First-principles data

α-scandium by r2SCAN, at 300 K with vibrations -> unit-cell volume (2 atoms) 50.40 Å³